PET-OMat-S+D3(BJ) (machine-learned potential) run on In3GaSe2S2 [R3m], +1.5% uniaxial strain along [11-20] finished: lowest optical phonon at the zone centre (negative if imaginary) = 20.44 cm⁻¹
r²SCAN run on VMn3Ir4 [Pmmm] finished: formation energy = -0.5 eV per atom
HSE06 with spin–orbit coupling run on PbFCl-type CaHCl [P4/nmm], electrons finished: Seebeck coefficient at 600 K (doping 1e+18 per cm³) = -527 μV/K, Seebeck coefficient at 600 K (doping 1e+19 per cm³) = -331 μV/K, Seebeck coefficient at 600 K (doping 1e+20 per cm³) = -150 μV/K, Seebeck coefficient at 600 K (doping 1e+21 per cm³) = -55 μV/K
HSE06 run on Ga₂GeS [I4̄2d] finished: calculated least direct gap = 1.65 eV